Mg5Zn2O7 (I4/mmm) by revPBE+D3(BJ) => cell volume V 268.9 Å³, number of atoms in the cell 28, volume per atom 9.603 Å³
BaInBO3F2 (P63/m) by PET-MAD-S 1.6+D3(BJ) (machine-learned potential) => cell volume V 209.3 Å³, number of atoms in the cell 16
CaMnTc2O6 (R3) by r²SCAN+U => cell volume V (hexagonal axes) 342.9 Å³, number of atoms in the cell 30
Y12Hf15N28 (R3m) by r2SCAN => cell volume V (hexagonal axes) 2128 Å³, number of atoms in the cell 165